ZrCu2Ni2Ga (space group Imm2), +1% biaxial strain in the (001) plane; r2SCAN meta-GGA; largest Ga–ligand distance in the first coordination shell 3.005 angstrom; ε_⊥ (normal to the (001) plane) -1.213 %
Ga2 Ru1 (space group Fddd), +1.5% (001) biaxial strain; r2SCAN meta-GGA; largest Ga–ligand distance in the first coordination shell 2.833 angstrom; ε_⊥ (normal to the (001) plane) -0.926 %